Simulation summary

Formula  Symmetry  Case  Functional  E_strain [meV/atom]  Mean in-plane stress (negative in compression) [GPa]
Ge1 Pt1 Zr1  F4̄3m, no. 216  -1.5% biaxial strain parallel to (001)  r²SCAN  6.005  -3.248